DFT results

SnMoTi₂ in P4/mmm | DFT-r2SCAN | unit cell volume (Z = 1) 68.24 Å³
Li2SiSe3 in Cmc21 | DFT-PBEsol | unit cell volume (24 atoms) 543.8 Å³ | volume per atom 22.66 Å³
GaBP₂ in P4̄m2 | DFT-PBE | volume of the conventional unit cell 63.56 Å³ | number of formula units Z 1
Hg₂Mg₂Se₃Te in Pm | MACE-MPA-0 (machine-learned potential) | unit cell volume 244.8 Å³ | number of formula units Z 1
Y₃SeO₇ in C222₁ | DFT-r2SCAN | unit-cell volume (44 atoms) 570.7 Å³ | volume per atom 12.97 Å³
Ta2Pd in Fmmm | DFT-PBEsol | cell volume (Z = 4) 197.2 Å³
WInO in P1̄ | DFT-r2SCAN | volume of the conventional unit cell (36 atoms) 647.3 Å³ | volume per atom 17.98 Å³
Ni₂MgB₂ in I4/mmm | DFT-r2SCAN | unit cell volume (Z = 2) 97.84 Å³ | volume per atom 9.784 Å³